{"formula": "ZnBeO2", "sg": "Pna2_1", "xc": "DFT-HSE06", "calculated band gap [eV]": 4.79}